Simulation summary

Q: What does r2SCAN+rVV10 give for tetragonal La-Pt-Bi compound La2Pt2Bi (P4/mbm, no. 127)?
A: The ħω_p (intraband, unscreened) is 4.04 eV, the lowest of the three principal unscreened plasma energies is 3.62 eV, the energy of the lowest-lying plasmon is 10.74 eV, the quasi-static Q_LSPR (−ε1/ε2) at 633 nm is 0.08, the solar absorptance at zero transmittance is 44 % and the VLT (10 nm film) is 30 %.